Computed values

r2SCAN predicts that CoIrRuTa (Pmmm) has an elastic constant (C44) of 204 GPa, an elastic constant (C55) of 191 GPa and an elastic constant (C66) of 184 GPa.
r2SCAN+rVV10 predicts that Au2GaSr6 (Fmmm) has an elastic constant (C11) of 47.7 GPa, an elastic constant (C12) of 12.9 GPa, an elastic constant (C13) of 20.6 GPa, an elastic constant (C22) of 37.2 GPa, an elastic constant (C23) of 12.6 GPa and an elastic constant (C33) of 47.7 GPa.
r2SCAN gives BiMnPd4 (C2/m) an elastic constant (C44) of 32.7 GPa, an elastic constant (C55) of 14.6 GPa, an elastic constant (C66) of 33.5 GPa, an elastic constant (C15) of 9.8 GPa, an elastic constant (C25) of -13.7 GPa and an elastic constant (C35) of -10.9 GPa.
r2SCAN gives Ga2Rh3Sr (P6/mmm) an elastic constant (C11) of 203 GPa, an elastic constant (C12) of 67.4 GPa, an elastic constant (C13) of 111 GPa, an elastic constant (C33) of 238 GPa and an elastic constant (C44) of 73.7 GPa.
r2SCAN+U gives CoO5Sr3 (I4/mcm) an elastic constant (C11) of 137 GPa, an elastic constant (C12) of 47.5 GPa, an elastic constant (C13) of 68.0 GPa, an elastic constant (C33) of 158 GPa, an elastic constant (C44) of 59.8 GPa and an elastic constant (C66) of 51.2 GPa.
r2SCAN+rVV10 gives H3ILiN (Cmc21) an elastic constant (C44) of 5.6 GPa, an elastic constant (C55) of 6.9 GPa and an elastic constant (C66) of 5.3 GPa.
r2SCAN+rVV10 predicts that C16H8Cl2Cu2N4O2 (P-1) has an elastic constant (C24) of 1.9 GPa, an elastic constant (C25) of -5.4 GPa, an elastic constant (C26) of 6.4 GPa, an elastic constant (C34) of 4.7 GPa, an elastic constant (C35) of -5.2 GPa and an elastic constant (C36) of -1.8 GPa.
r2SCAN+U gives Cr3O24P6Sb (P1) an elastic constant (C24) of 6.5 GPa, an elastic constant (C25) of 0.0 GPa, an elastic constant (C26) of -1.7 GPa, an elastic constant (C34) of 0.9 GPa, an elastic constant (C35) of -3.6 GPa and an elastic constant (C36) of 2.2 GPa.
r2SCAN gives KNa2P3O6N3H3·2H2O (P-1) an elastic constant (C11) of 51.0 GPa, an elastic constant (C12) of 21.0 GPa, an elastic constant (C13) of 21.6 GPa, an elastic constant (C22) of 62.6 GPa, an elastic constant (C23) of 23.4 GPa and an elastic constant (C33) of 62.6 GPa.
r2SCAN+rVV10 predicts that C30H28B2N2O4 (P-1) has an elastic constant (C24) of 0.5 GPa, an elastic constant (C25) of -2.5 GPa, an elastic constant (C26) of -0.8 GPa, an elastic constant (C34) of 2.3 GPa, an elastic constant (C35) of 0.1 GPa and an elastic constant (C36) of -0.1 GPa.
r2SCAN+U predicts that B2CrO6Y (R-3) has an elastic constant (C15) of -22.1 GPa.
r2SCAN gives Ni3Pd2Ta (Cmmm) an elastic constant (C44) of 108 GPa, an elastic constant (C55) of 128 GPa and an elastic constant (C66) of 100 GPa.
r2SCAN predicts that MoNi2Pt2 (C2/m) has an elastic constant (C46) of -11.6 GPa.
r2SCAN predicts that AgAuP3 (C2/m) has an elastic constant (C11) of 209 GPa, an elastic constant (C12) of 45.3 GPa, an elastic constant (C13) of 57.0 GPa, an elastic constant (C22) of 143 GPa, an elastic constant (C23) of 66.8 GPa and an elastic constant (C33) of 90.5 GPa.
r2SCAN+rVV10 predicts that Ba2MgSnS5 (Cmc21) has an elastic constant (C44) of 19.1 GPa, an elastic constant (C55) of 23.6 GPa and an elastic constant (C66) of 26.3 GPa.
r2SCAN gives Al4AuGe2Y (R-3m) an elastic constant (C11) of 174 GPa, an elastic constant (C12) of 63.8 GPa, an elastic constant (C13) of 47.0 GPa, an elastic constant (C33) of 164 GPa, an elastic constant (C44) of 53.8 GPa and an elastic constant (C14) of 11.6 GPa.
r2SCAN predicts that CaZn3 (Pnma) has an elastic constant (C44) of 29.2 GPa, an elastic constant (C55) of 15.6 GPa and an elastic constant (C66) of 39.9 GPa.
r2SCAN predicts that DyTaO4 (C2/c) has an elastic constant (C44) of 69.1 GPa, an elastic constant (C55) of 97.8 GPa, an elastic constant (C66) of 69.2 GPa, an elastic constant (C15) of 12.3 GPa, an elastic constant (C25) of -6.1 GPa and an elastic constant (C35) of -24.5 GPa.
r2SCAN+rVV10 predicts that C12H10BiBr3N2 (P-1) has an elastic constant (C45) of -1.2 GPa, an elastic constant (C46) of 1.3 GPa and an elastic constant (C56) of -0.1 GPa.
r2SCAN+U gives BCsFeHO9P2 (P21/c) an elastic constant (C44) of 28.9 GPa, an elastic constant (C55) of 30.3 GPa, an elastic constant (C66) of 50.4 GPa, an elastic constant (C15) of 21.0 GPa, an elastic constant (C25) of 19.3 GPa and an elastic constant (C35) of 12.6 GPa.
r2SCAN+rVV10 predicts that C9H8N2O6 (P-1) has an elastic constant (C24) of -12.2 GPa, an elastic constant (C25) of -6.4 GPa, an elastic constant (C26) of 10.6 GPa, an elastic constant (C34) of -4.0 GPa, an elastic constant (C35) of -0.4 GPa and an elastic constant (C36) of 4.3 GPa.
r2SCAN+rVV10 gives AlAsIn2Se3 (Cm) an elastic constant (C44) of 28.7 GPa, an elastic constant (C55) of 16.3 GPa, an elastic constant (C66) of 12.0 GPa, an elastic constant (C15) of -2.5 GPa, an elastic constant (C25) of 3.9 GPa and an elastic constant (C35) of -9.1 GPa.
r2SCAN+U predicts that FeLiO8W2 (C2/c) has an elastic constant (C46) of -9.7 GPa.
r2SCAN predicts that Ac2O2Te (I4/mmm) has an elastic constant (C11) of 142 GPa, an elastic constant (C12) of 34.8 GPa, an elastic constant (C13) of 37.1 GPa, an elastic constant (C33) of 95.1 GPa, an elastic constant (C44) of 21.6 GPa and an elastic constant (C66) of 46.1 GPa.